Simulation summary

Calculations on KEr2CuSe4 (#63) with r2SCAN shifted to the HSE06 gap yield a RI at 589 nm (along a) of 2.71, an index of refraction for b-polarized light (589 nm) of 2.62 and a refractive index along the c axis at 589 nm of 2.75.
With DFT (LDA), we obtain for a neutral Al-on-Y antisite in YAl (Pm-3m) (32-atom cell, Al-rich) (remark: doubtful: it includes the strain energy of another functional's geometry) a ΔEf of 0.46 eV.
Calculations on Ni3Cu (#44) with DFT (LDA) (remark: doubtful: it includes the strain energy of another functional's geometry) yield an enthalpy of formation of 0.05 eV/atom.
With r2SCAN+rVV10, we obtain for a chemically disordered alloy of Ba2.238Ca0.762SnO (#221) (remark: HSE06's gap comes out narrower than the semilocal one, so one of them is wrong) a mixing enthalpy of 46.8 meV atom⁻¹, an alloy interaction parameter of 0.412 eV per shared site, a ρ_calc of 5.28 g/cm^3 and a relative volume deviation from Vegard's law of 1.4 %.
Calculations on a Rb-site vacancy (V_Rb) in RbPaS3 (#221) (at the chemical potential limit most favorable to the defect) with r2SCAN+rVV10 with HSE06 band edges (remark: further charges may be stable) yield an E_form (EF at midgap) of 0.92 eV.
With r2SCAN+rVV10, we obtain for V3Si5As (C2) a ρ_calc of 5.33 g/cm^3, an energy relative to competing phases of 75 meV atom⁻¹, a cohesive energy per atom of 5.08 eV/atom and a DOS at EF of 0.46 per eV per atom.
Calculations on a Sr-site vacancy (v_Sr) in Sr2V2O7 (#12) with r2SCAN with HSE06 band edges yield a ZPL position for electron capture by a center of charge -1 of 3.28 eV, a dFC (electron capture, initial charge state -1) of 0.86 eV, an average vibrational quantum for electron capture by a centre of charge -1 of 75 meV, a Huang–Rhys factor S (lower bound, electron capture, q = -1) of 11.4, a configuration-coordinate crossing-point barrier for electron capture by the -1 charge state of 1.71 eV and a luminescence band maximum for radiative capture of an electron by the defect with charge -1 of 2.42 eV.
With DFT-r2SCAN, we obtain for ScIr2Al2 (#127) an Al NQCC (absolute value) of 4.54 MHz and a frequency of the uppermost Al NQR line of 1.34 MHz.
Calculations on S-site N (N_S) in Rb3Pr3P4S16 (#2) (Wyck. 2i, x/a = 0.45, y/b = 0.1, z/c = 0.38) with DFT-HSE06 (remark: 4f levels left out) yield a (+1/−1) charge transition level above the VBM of 0.96 eV and a (+1/−1) charge transition level below the CBM of 2.31 eV.
Calculations on BiCuOSe (#129) with DFT-r2SCAN yield a mean atomic volume of 17.3 Å3/atom.
With r2SCAN+U, we obtain for MgFeGa4O8 (Cm) a splitting between the top valence band and the next same-spin band of 0.79 eV.
With r2SCAN + SOC, we obtain for LaMgMnSi2 (#119) a net spin magnetization of 0.42 T.
With r2SCAN+rVV10, we obtain for Tl2AuCl4 (P4/mmm) a distance between the nearest gold and chlorine atoms of 2.43 Å and a distance between the nearest thallium and chlorine atoms of 3.26 Å.
With r2SCAN+U, we obtain for AgMnO2 (#12) a max. phonon frequency of 674 cm⁻¹, a maximum longitudinal phonon frequency at the Gamma point of 673 cm⁻¹, an average phonon wavenumber of 318 cm⁻¹, a first-moment Debye temperature of 609 K, a width of the largest phonon bandgap of 0 cm⁻¹ and a phonon zero-point energy EZP of 59.1 meV atom⁻¹.
Calculations on Cd2MgHg2ZnS6 (Cm) with DD-RSH-CAM yield a computed band gap of 2.31 eV.
Calculations on Cu2In2Se3S (C2) (at 300 K) with DFT-r2SCAN yield a median mean free path of heat-carrying phonons of 240 nm, a v_median of heat-carrying phonons of 2.3 km s⁻¹ and a thermal-conductivity-weighted median phonon lifetime of 98 ps.
Calculations on CaYV2O6 (#7) with r2SCAN+U yield a distance to the convex hull of 6 meV atom⁻¹ and a ρ_calc of 4.93 g/cm^3.
Calculations on ZrTi2Cu (#123) with DFT-r2SCAN yield an interband ε2 at 3 eV of 12 and an interband ε2 at 5 eV of 9.7.
Calculations on AgS2 (#12) with r2SCAN+rVV10 shifted to the HSE06 gap yield a computed absorption onset energy minus bandgap of 0.82 eV, a lowest photon energy with direct absorption coefficient α_dir ≥ 10 μm⁻¹ of 1.25 eV and a limiting efficiency of a 0.5-micrometre-thick solar cell based on the direct absorption spectrum of 2.0 %.
With DFT-r2SCAN, we obtain for Ca5Rh2Zn5 (#12) an average Ca Bader charge of 1.34 e, an average Rh Bader charge of -1.47 e and an average Zn Bader charge of -0.75 e.
Calculations on interstitial O (O_i) in Ge(SO3)2 (#14) with DD-RSH-CAM (remark: further charges may be stable) yield a (0/−2) charge transition level above the VBM of 7.09 eV and a (0/−2) charge transition level below the CBM of 0.19 eV.
Calculations on Gd(NO3)(OH)2 (#4) with r2SCANh yield a computed Eg (direct) of 5.27 eV.
Calculations on Li6NpO6 (#166) with DFT-r2SCAN yield a magnetization M of 0.00 μB/atom.
Calculations on SrPtGe (P213) with DFT-r2SCAN yield a ρ_calc of 8.11 g/cm^3, an energy relative to competing phases of -95 meV atom⁻¹, a cohesive energy per atom of 4.78 eV/atom and a DOS at EF of 0.182 per eV per atom.
With DFT-r2SCAN, we obtain for Y2Pt9Bi (#123) a free-carrier plasma frequency of 3.04 eV, a Fermi-surface rms average of vF of 3.69 ×10⁵ m/s, a resistivity–mean free path product (ρλ) of 22.4 ×10⁻¹⁶ Ω m², a minimum unscreened plasma frequency of 2.84 eV, a maximum plasma frequency of 3.14 eV and a ρ0λ along the best axis of 21.8 ×10⁻¹⁶ Ω m².
Calculations on Be2PH (#6) with DFT-r2SCAN yield an electron effective mass m* of 0.37 m₀.
Calculations on ZrSn2S2Se4 (#156) with HSE06+D3(BJ) yield a minimum optical phonon frequency ω_min at the Γ point (imaginary modes negative) of 25.45 cm⁻¹.
With r2SCAN+U, we obtain for Mg6Ni5O12 (#144) a ρ_calc of 4.83 g/cm^3 and an energy relative to competing phases of 40 meV atom⁻¹.
With r2SCAN+U, we obtain for Ti2V2O7 (#12) a principal component of the electric field gradient at the titanium site of -2.04 ×10²¹ V/m², a ηQ(Ti) of 0.08, a Ti NQCC (absolute value) of 12.2 MHz, a frequency of the uppermost Ti NQR line of 2.61 MHz, a principal component of the electric field gradient at the vanadium site of 3.73 ×10²¹ V/m² and a ηQ(V) of 0.63.
With DFT-r2SCAN, we obtain for GaAl3N4 (Amm2) (-1% uniaxial strain along [100]) a mean atomic volume of 10.6 Å3/atom.
With DFT-r2SCAN, we obtain for the (111) surface of Na2Pt4Sb3 (Cmce) an E_surf of 0.55 J m⁻².
With DFT-PBEsol, we obtain for Cu5PdSn2 (#139) a ρ_calc of 9.669 g/cm^3, a mean NN distance of 2.715 Å, a unit cell dimension a of 5.449 Å, a c of 7.654 Å, an average distance between Pd and its 12 nearest neighbours of 2.718 Å and an average distance between Cu and its 12 nearest neighbours of 2.718 Å.